Simulation summary

Formula; Symmetry; System; Method; Remark; Result
monoclinic Ag2 In2 S1 Se3; C2; In vacancy (VIn); r2SCAN+rVV10 with HSE06 band edges; further charges may be stable; "E(-1/-3) - E_VBM 1.06 eV; E_CBM - E(-1/-3) 0.11 eV"
monoclinic Cu2 Hg1 S1 Se3 Si1; Cm; F dopant on a S site (FS); HSE06; -; "E(+1/0) - E_VBM 1.08 eV; E_CBM - E(+1/0) 0.00 eV"
Bi2(SO4)(TeO3)2; C2/c; Te vacancy; HSE06; further charges may be stable; "E(+2/+1) - E_VBM 0.98 eV; E_CBM - E(+2/+1) 3.96 eV; E(+1/0) - E_VBM 1.59 eV; E_CBM - E(+1/0) 3.35 eV; E(0/-4) - E_VBM 2.33 eV; E_CBM - E(0/-4) 2.61 eV"
tetragonal Be1 Hg1 S2; I4̄2d; N dopant on a S site (NS); HSE06; -; "E(+1/-1) - E_VBM 0.71 eV; E_CBM - E(+1/-1) 1.78 eV"
monoclinic Hf3 N2 O3; Cm; Mn dopant on a Hf site (MnHf), Wyckoff site 2a, x = 0.05, y = 0, z = 0.68; HSE06; -; "E(+2/+1) - E_VBM 0.00 eV; E_CBM - E(+2/+1) 4.43 eV; E(+1/0) - E_VBM 0.25 eV; E_CBM - E(+1/0) 4.18 eV; E(0/-1) - E_VBM 0.84 eV; E_CBM - E(0/-1) 3.59 eV"
wurtzite ZnO; -; Cu dopant on a Zn site paired with a N dopant on an O site (CuZn–NO); PBE0; -; "E(+3/+2) - E_VBM 0.93 eV; E(+2/0) - E_VBM 1.13 eV; E(0/-1) - E_VBM 1.88 eV"
Hf3ZrS8; R-3m; interstitial Hf; r2SCAN+rVV10 with HSE06 band edges; further charges may be stable; "E(+3/+2) - E_VBM 1.19 eV; E_CBM - E(+3/+2) 0.51 eV; E(+2/+1) - E_VBM 1.37 eV; E_CBM - E(+2/+1) 0.33 eV"
In4As3P; Pmm2; P on In's site, site 1a at 0 0 0; HSE06; -; "E(+2/+1) - E_VBM 0.62 eV; E_CBM - E(+2/+1) 0.02 eV; E(+1/0) - E_VBM 0.64 eV; E_CBM - E(+1/0) 0.00 eV"